compound & symmetry & case & method & result \\
\hline
filled skutterudite CeFe4P12 & Im-3 & Ge on P's site, in the growth that favours it most & r2SCAN with HSE06 band edges & formation energy with Fermi level in mid gap 0.88 eV \\
Mn2FeRe2F15 & R3c & - & r2SCAN+U & shear modulus 21 GPa; Young's modulus 48 GPa \\